First-principles data

Q: What does r²SCAN+SOC give for orthorhombic Ca2Ge (remark: The undoped crystal's own electrons and holes change the coefficient by 10 μV/K or more up to 10¹⁸ per cm³ at 600 K and up to 10¹⁹ at 900 K, and the second set's often at heavier doping and lower temperature too. Those values, of which some even have their sign reversed, hang on the gap, and on giving electrons and holes the same relaxation time. r2SCAN usually makes a gap too narrow. HSE06 gives these bands a gap of 0.74 eV)?
A: The intrinsic c-axis thermopower at room temperature is -471 uV/K, the intrinsic c-axis thermopower at 600 K is -335 uV/K and the intrinsic c-axis thermopower at 900 K is -312 uV/K.

Task: estimate the HSE06+SOC result for Ge5As2Te8 (P-3m1).
Answer: thermopower S (undoped, a direction, 300 K) 180 uV/K

Task: estimate the r²SCAN+SOC result for CuTaO3 (Pnma) (remark: The undoped crystal's own electrons and holes change the coefficient by 10 μV/K or more up to 10¹⁸ per cm³ at 600 K and up to 10²⁰ at 900 K, and the second set's often at heavier doping and lower temperature too. Those values, of which some even have their sign reversed, hang on the gap, and on giving electrons and holes the same relaxation time. r2SCAN usually makes a gap too narrow. HSE06 gives these bands a gap of 2.03 eV; The holes are so heavy that they may hop rather than move in bands, which the calculation assumes).
Answer: thermopower S (undoped, a direction, 600 K) -782 uV/K, thermopower S (undoped, a direction, 900 K) -572 uV/K, intrinsic Seebeck coefficient along the b axis at 600 K -700 uV/K, intrinsic Seebeck coefficient along the b axis at 900 K -514 uV/K, intrinsic c-axis thermopower at 600 K -751 uV/K and intrinsic c-axis thermopower at 900 K -554 uV/K

Q: What does HSE06+SOC give for monoclinic BiAsTe3 (#11)?
A: The intrinsic Seebeck coefficient at room temperature is -97 uV/K, the intrinsic Seebeck coefficient at 600 K is -95 uV/K and the intrinsic Seebeck coefficient at 900 K is -84 uV/K.